{"compound": "orthorhombic Ba₂Zn₅Ga₃", "space_group": "Amm2, orthorhombic", "system": "spin-orbit: if heavy", "method": "r²SCAN", "Allen-Dynes logarithmic average frequency ωln (r2SCAN, any SOC correction included) [meV]": 9.7, "r2SCAN London penetration depth λL in the clean limit, including any SOC correction [nm]": 62, "ξ0 (clean limit, r2SCAN + any SOC correction) [nm]": 347, "r2SCAN pairing gap variation over the Fermi surface, with spin-orbit correction if any [%]": 32, "λep⟨(ħω)²⟩ in r²SCAN, including any correction for spin–orbit coupling [meV²]": 87}